DFT results

formula; symmetry; theory; result
CaYAuGa; P4mm, #99; DFT-r2SCAN; "volume of the unit cell 94.16 Å³; number of formula units Z 1"
Zn3GaAlSe6; R3m, #160; r2SCAN+D4; unit cell volume (hexagonal axes, Z = 3) 741.8 Å³
Pb2Be4S3Se3; P3m1, #156; PET-MAD-S 1.6 (machine-learned potential); "conventional cell volume 254.9 Å³; number of atoms in the cell 12"
MgGa2SnN4; Pmn2_1, #31; DFT-r2SCAN; unit cell volume (Z = 2) 201.6 Å³
ZrNb4CrN6; P3m1; PET-OMat-S (machine-learned potential); unit-cell volume (12 atoms) 130.0 Å³
MnRu3; Imm2, #44; DFT-r2SCAN; unit-cell volume (8 atoms) 107.2 Å³
HfTi2S4Se2; P-3m1, #164; HSE06+D3(BJ); volume of the unit cell (Z = 1) 178.8 Å³
Li5MoNAs2; P4/mmm, #123; TPSS; "cell volume V 123.0 Å³; number of atoms in the cell 9"
HfSeH2; Pmn2_1, #31; PET-OMAD-S (machine-learned potential); volume of the conventional unit cell (8 atoms) 92.07 Å³
IrIn2; Fm-3m, #225; DFT-PBEsol; conventional cell volume (12 atoms) 252.8 Å³
TaPtSi; Pnma; DFT-HSE06; "volume of the conventional unit cell 180.1 Å³; number of formula units Z 4"
Hg3ZnS3Te; R3m, #160; DFT-r2SCAN; "unit-cell volume (hexagonal axes) 634.4 Å³; number of atoms in the cell 24"
Zr2TaSi2; P4/mbm, #127; SevenNet-l3i5 (machine-learned potential); "unit-cell volume 177.2 Å³; number of formula units Z 2; volume per atom 17.72 Å³"
ZrTa3C4; I4/mmm; DFT-PBEsol; unit-cell volume (Z = 2) 181.0 Å³
YCoGe2; Cmcm; MACE-MPA-0 (machine-learned potential); "unit cell volume 286.9 Å³; number of formula units Z 4; volume per atom 17.93 Å³"
Zr4TiGa3; Pmm2, #25; DFT-r2SCAN; "conventional cell volume 157.0 Å³; number of formula units Z 1"
GeSb2S4; I-4m2, #119; MACE-MPA-0 (machine-learned potential); "cell volume 328.1 Å³; number of atoms in the cell 14"
BaTa2Se2S4; Cm, #8; DFT-PBEsol; cell volume V (18 atoms) 488.6 Å³
Mg5ZnSe3Te3; P3m1; DFT-r2SCAN; volume of the unit cell (Z = 1) 348.4 Å³
TiMo7N12; Cm, #8; DFT-PBEsol; "conventional cell volume 430.4 Å³; number of atoms in the cell 40"
K2Ag2SiGeO6; C2, #5; PBEsol+D3; "conventional cell volume 337.8 Å³; number of formula units Z 2; volume per atom 14.07 Å³"
NbIr3AlSi; I4/mmm, #139; MACE-MPA-0 (machine-learned potential); "volume of the unit cell (24 atoms) 340.2 Å³; volume per atom 14.17 Å³"
LaAlSi; P-6m2, #187; AM05+SOC; "unit cell volume (3 atoms) 66.53 Å³; volume per atom 22.18 Å³"
Sc3InS6; R3; DFT-r2SCAN; "unit cell volume (hexagonal axes, 30 atoms) 644.0 Å³; volume per atom 21.47 Å³"